Simulation summary

Li3PuCl8 (R-3m) / r2SCAN+rVV10 / formation energy per atom -1.88 eV atom⁻¹
monoclinic HfTl2I4Cl2 (C2/m) / r2SCAN+rVV10 / effective electron mass in the b direction 0.70 m₀ / electron m* at 6° relative to the c axis 0.82 m₀ / electron effective mass at 6° from the normal to the bc plane 3.9 m₀
P42/nmc HfO2(001) on P4/nmm LiOH(001) / r2SCAN+rVV10 with HSE06 band edges / ΔEv (HfO2 relative to LiOH) 0.62 eV / ΔEc (HfO2 relative to LiOH) 0.74 eV
rhombohedral Sc4Sr3O9 (R3) / r2SCANh / calculated Eg 4.89 eV
trigonal Zn2Mn2C (P-3m1) / r²SCAN / net spin moment 1.03 μB per atom
rhombohedral TaPa3K4N8 (R-3m) / r2SCAN shifted to the HSE06 gap / refractive index in the long-wavelength limit 2.44 / electronic contribution to the dielectric constant 5.93 / 589 nm refractive index 2.59 / static electronic birefringence 0.444 / birefringence Δn at 589 nm 0.551 / Abbe number 11
K2HgPbO4 (P2/m) / HSE06 (remark: without LO-TO splitting) / highest optical phonon frequency at Γ 484 cm⁻¹
cubic ZnOsCs2C6N6 (Fm-3m) / MACE-MPA-0 (machine-learned potential) / bulk elastic modulus 60 GPa
monoclinic SrP3 (C2/m) / r²SCAN / elastic tensor component C44 9.1 GPa / elastic tensor component C55 38.1 GPa / elastic tensor component C66 43.7 GPa / elastic tensor component C15 -6.4 GPa / elastic tensor component C25 4.5 GPa / elastic tensor component C35 9.3 GPa
rhombohedral CrAl3Mg2S8 (R-3m) / r²SCAN / cutoff MFP giving half of the total lattice thermal conductivity at 300 K by the BTE with the r2SCAN meta-GGA 85.2 nm / 4ph share of heat-carrying phonon scattering at T = 300 K in r2SCAN 4.14 %
NaIn2CrCl6 (P21/c) / r2SCAN+U+rVV10 / net spin moment 0.00 μB per atom
orthorhombic Ga4CaSr2 (Immm) / r²SCAN / real part of the dielectric function at 633 nm -2.2 / ε″(633 nm) 17